{"formula": "tetragonal ordered In2.5Ga0.5Te4", "sg": "I-4", "xc": "MACE-MPA-0 (machine-learned potential)", "volume of the conventional unit cell [Å³]": 941.3, "number of atoms in the cell": 28}
{"formula": "Ti2CrSn4", "sg": "C2/m", "xc": "DFT (r2SCAN)", "volume of the unit cell (Z = 8) [Å³]": 1211}
{"formula": "rhombohedral K2MnSe2O6", "sg": "R-3m", "xc": "r2SCAN+U", "unit cell volume (hexagonal axes) [Å³]": 509.8, "number of atoms in the cell": 33}
{"formula": "orthorhombic CrOF", "sg": "Cmcm", "xc": "r2SCAN+U+rVV10", "cell volume [Å³]": 150.8, "number of atoms in the cell": 12}
{"formula": "orthorhombic MoWTaP3", "sg": "Amm2", "xc": "DFT-PBE", "unit cell volume [Å³]": 181.3, "number of formula units Z": 2}
{"formula": "rhombohedral Al2Sc3Y3N8", "sg": "R3m", "xc": "HISS", "conventional cell volume (hexagonal axes) [Å³]": 558.1, "number of formula units Z": 3}
{"formula": "rhombohedral ZnMgTe2", "sg": "R3m", "xc": "PET-OMat-S (machine-learned potential)", "volume of the unit cell (hexagonal axes) [Å³]": 384.5, "number of formula units Z": 3, "volume per atom [Å³]": 32.04}
{"formula": "rhombohedral AgMo", "sg": "R-3m", "xc": "DFT-PBEsol", "volume of the conventional unit cell (hexagonal axes) [Å³]": 94.87, "number of atoms in the cell": 6, "volume per atom [Å³]": 15.81}
{"formula": "orthorhombic GaRb3P2", "sg": "Ibam", "xc": "r2SCAN+rVV10", "cell volume V (Z = 4) [Å³]": 753.6}
{"formula": "NiCm2HfAs2F4", "sg": "P3m1", "xc": "hybrid DFT (HSE06)", "cell volume (10 atoms) [Å³]": 159.0}
{"formula": "hexagonal BiAuCa", "sg": "P63/mmc", "xc": "rMS-RPBEl", "unit cell volume [Å³]": 167.7, "number of formula units Z": 2, "volume per atom [Å³]": 27.95}
{"formula": "orthorhombic W3O8", "sg": "Cmmm", "xc": "r2SCAN+U", "unit cell volume (22 atoms) [Å³]": 251.7, "volume per atom [Å³]": 11.44}
{"formula": "alpha-magnesium hydride", "xc": "WC", "cell volume V [Å³]": 60.63, "number of atoms in the cell": 6}
{"formula": "CsLi2CeBr6", "sg": "R-3", "xc": "r2SCAN+U", "cell volume (hexagonal axes) [Å³]": 1146, "number of atoms in the cell": 30}
{"formula": "monoclinic ZnCu2SiTe2S2", "sg": "C2", "xc": "r2SCANh", "volume of the unit cell (Z = 2) [Å³]": 350.1}
{"formula": "tetragonal Rh2LaSrN2", "sg": "P-4m2", "xc": "DFT (r2SCAN)", "unit cell volume (6 atoms) [Å³]": 109.4}